Computed values

[r2SCAN] MgInN [R-3m]: volume of the conventional unit cell (hexagonal axes) = 302.0 Å³, number of formula units Z = 6, volume per atom = 16.78 Å³
[PBEsol] Ti2CSi [Pmc2_1, no. 26]: volume of the conventional unit cell (Z = 2) = 92.84 Å³
[WC] RbBaRhF6 [F-43m, no. 216]: volume of the conventional unit cell = 557.7 Å³, number of atoms in the cell = 36, volume per atom = 15.49 Å³
[r2SCAN+SOC] MgTi5 [P-6m2, no. 187]: volume of the conventional unit cell = 108.1 Å³, number of formula units Z = 1
[rMS-RPBEl] TaIrCoZn [F-43m, no. 216]: volume of the conventional unit cell (16 atoms) = 224.8 Å³
[r2SCAN+D3(BJ)-ATM] VWO5 [P4/n]: volume of the conventional unit cell (Z = 2) = 184.8 Å³
[LDA] LaFe2C2 [I4/mmm, no. 139]: volume of the conventional unit cell = 119.1 Å³, number of atoms in the cell = 10
[PBEsol] TiNbCN [R3m, no. 160]: volume of the conventional unit cell (hexagonal axes, 12 atoms) = 122.5 Å³
[HSE06] HfZr4Au [P4/mmm, no. 123]: volume of the conventional unit cell = 132.9 Å³, number of atoms in the cell = 6
[r2SCAN] Ti4C2N [P2/c, no. 13]: volume of the conventional unit cell = 158.5 Å³, number of formula units Z = 2, volume per atom = 11.32 Å³
[r2SCAN] CuSi2P3 [Cc, no. 9]: volume of the conventional unit cell = 427.9 Å³, number of formula units Z = 4, volume per atom = 17.83 Å³
[PBE] FeCo2Ni [Pmm2, no. 25]: volume of the conventional unit cell (Z = 1) = 44.47 Å³
[PBEsol] WNi2Al [P4/mmm, no. 123]: volume of the conventional unit cell = 49.10 Å³, number of atoms in the cell = 4
[MACE-MPA-0 (machine-learned potential)] Hf4GaGeC2 [P-6m2, no. 187]: volume of the conventional unit cell (8 atoms) = 129.2 Å³
[r2SCAN] Hf2Ti2N3 [R-3m, no. 166]: volume of the conventional unit cell (hexagonal axes) = 252.8 Å³, number of formula units Z = 3
[PBEsol] NbV7B8 [C2]: volume of the conventional unit cell = 293.7 Å³, number of formula units Z = 2
[r2SCAN] NbW4Mo [C2/m, no. 12]: volume of the conventional unit cell = 193.7 Å³, number of formula units Z = 2, volume per atom = 16.14 Å³
[r2SCAN+rVV10] Na7TaAs4 [P-43m, no. 215]: volume of the conventional unit cell = 303.1 Å³, number of atoms in the cell = 12
[HSE06] MnP-type platinum monogermanide [Pnma, no. 62]: volume of the conventional unit cell = 130.2 Å³, number of atoms in the cell = 8
[r2SCAN] FeCo3Ge [Cmcm]: volume of the conventional unit cell = 229.0 Å³, number of atoms in the cell = 20
[r2SCAN] CsLiGeF6 [P312]: volume of the conventional unit cell = 149.0 Å³, number of atoms in the cell = 9, volume per atom = 16.55 Å³
[rVV10] RuGe [Pnma, no. 62]: volume of the conventional unit cell (8 atoms) = 123.9 Å³
[PBE+D3(BJ)] HgS2 [Pa-3, no. 205]: volume of the conventional unit cell = 266.7 Å³, number of atoms in the cell = 12
[r2SCAN] Pd15PtCu4 [P4/mmm, no. 123]: volume of the conventional unit cell (Z = 1) = 286.4 Å³
[r2SCAN] Pt6GeGaSi [P-6]: volume of the conventional unit cell = 135.9 Å³, number of formula units Z = 1, volume per atom = 15.10 Å³
[rev-vdW-DF2] HfSnS4 [P-3m1]: volume of the conventional unit cell (Z = 1) = 135.0 Å³
[rev-vdW-DF2] cubic germanium(II) selenide: volume of the conventional unit cell (8 atoms) = 179.3 Å³
[PET-OMat-S (machine-learned potential)] Li2BaCd2Si2 [C2/m, no. 12]: volume of the conventional unit cell (Z = 2) = 316.1 Å³, volume per atom = 22.58 Å³
[HSE06] BaSrZr2O6 [P-6m2, no. 187]: volume of the conventional unit cell = 451.5 Å³, number of formula units Z = 3
[GFN1-xTB (tight binding)] SiGe [R3m]: volume of the conventional unit cell (hexagonal axes) = 554.0 Å³, number of formula units Z = 12
[PBE] Al4PAs2Sb [P-42m, no. 111]: volume of the conventional unit cell = 195.1 Å³, number of formula units Z = 1, volume per atom = 24.39 Å³
[revPBE+D3] hafnium tin carbide MAX phase [P6_3/mmc, no. 194]: volume of the conventional unit cell (Z = 2) = 135.3 Å³